First-principles data

Calculations on pyrite-type germanium dioxide with a photodiode's simulation (drift-diffusion, with HSE06's gap and AMSET on r²SCAN's bands) (remark: for evenly absorbed light, since the calculation absorbs none) yield a PD bandwidth of 10.14 GHz and a J$_{sat}$ of 5035.5 A/cm².

Calculations on rhombohedral Au1 Co1 O2 (#166) (wavelength: 530, thickness: 600, diameter: 10, bias: 0.5, gap: HSE06, bands: semilocal) with a photodiode's simulation (drift-diffusion, with HSE06's gap and AMSET on r²SCAN+U's bands) yield a PD bandwidth of 38.38 GHz, a photodiode quantum efficiency (QE) at 530 nm of 100 %, a η × f$_{3dB}$ of 38.38 GHz and a J$_{sat}$ of 3267.5 A/cm².